| Formula | Space group | Functional | B0 [GPa] |
|---|---|---|---|
| CaBi2O4 | C2/m | r²SCAN+rVV10 | 56 |
| W₂GeC | P6₃/mmc, No. 194 | HSE03 | 259 |